Task: estimate the DFT-PBEsol result for Ni3Sr2O5 [#71].
Answer: N(E) within ~0.2 eV of E_F 0.615 states/eV per atom, near-E_F spin polarization -30.46 % and largest local spin magnetic moment μ_spin 1.094 μ_B

Task: estimate the AM05 result for In2Au2C3 [#160] (remark: doubtful: the average over energy may be far from the value at the Fermi level itself, and can even change the other way).
Answer: N(E) within ~0.2 eV of E_F 0.374 states/eV per atom

Q: What does BEEF-vdW give for InMg2SrGe [#107]?
A: The N(E) within ~0.2 eV of E_F is 0.282 states/eV per atom.

Task: estimate the HSE12 result for HgBaSi [#194].
Answer: N(E) within ~0.2 eV of E_F 0.122 states/eV per atom

Task: estimate the DFT-PBEsol result for VMo5 [Cmmm].
Answer: N(E) within ~0.2 eV of E_F 0.533 states/eV per atom, directionally averaged bare plasma frequency 7.394 eV and directionally averaged resistivity–mean free path product 7.363 10⁻¹⁶ Ω m²

Q: What does DFT (LDA) give for ZnPt6Sc [#123]?
A: The N(E) within ~0.2 eV of E_F is 0.709 states/eV per atom.

Q: What does hybrid DFT (HSE06) give for the (110) surface of RhPd4Ni4 [I4/mmm] (11.2 Å film) (remark: doubtful: the cells may be in different spin or electronic states, so their differences needn't come from the stated change)?
A: The N(E) within ~0.2 eV of E_F is 0.245 states/eV per atom, the near-E_F spin polarization is -6.58 % and the largest local spin magnetic moment μ_spin is 1.418 μ_B.

Task: estimate the vdW-DF-cx result for Sc2PBi [P63/mmc] (at 1.5 GPa).
Answer: N(E) within ~0.2 eV of E_F 0.643 states/eV per atom

Q: What does r2SCAN+D3(BJ)-ATM give for ZrNbWPd [Immm] (-2% uniaxial strain along [010])?
A: The N(E) within ~0.2 eV of E_F is 0.691 states/eV per atom, the strain energy is 3.397 meV per atom and the uniaxial stress σ (positive in tension) is -3.324 GPa.

Task: estimate the MS1 result for ScIrSi [P-62m].
Answer: N(E) within ~0.2 eV of E_F 0.296 states/eV per atom

Task: estimate the DFT-PBEsol result for the (11-20) surface of V4SnC2Se [P-6m2] (6.2 Å film).
Answer: N(E) within ~0.2 eV of E_F 0.939 states/eV per atom

Task: estimate the vdW-DF-cx result for the (010) surface of Ir5Ta [#65] (11.6-Å-thick slab).
Answer: N(E) within ~0.2 eV of E_F 0.919 states/eV per atom

Task: estimate the DFT-PBEsol result for AuMg2CrN [#123] (remark: not the ground state).
Answer: N(E) within ~0.2 eV of E_F 0.524 states/eV per atom, near-E_F spin polarization -1.76 %, G_H 62.22 GPa, polycrystalline Young's modulus (Hill) 153.0 GPa, c11 152.6 GPa and c12 32.51 GPa

Q: What does hybrid DFT (HSE06) give for the (10-10) surface of Cu4Sc3Si2 [#189] (16.4-Å-thick slab)?
A: The N(E) within ~0.2 eV of E_F is 0.361 states/eV per atom.

Q: What does hybrid DFT (HSE06) give for the (010) surface of Cu2La2O5 [#55] (5.2-Å-thick slab)?
A: The N(E) within ~0.2 eV of E_F is 0.196 states/eV per atom.

Task: estimate the hybrid DFT (HSE06) result for AlPd3WMo2Ge2 [#6] (keeping the Mo2WCo3AlGe2 lattice).
Answer: N(E) within ~0.2 eV of E_F 0.409 states/eV per atom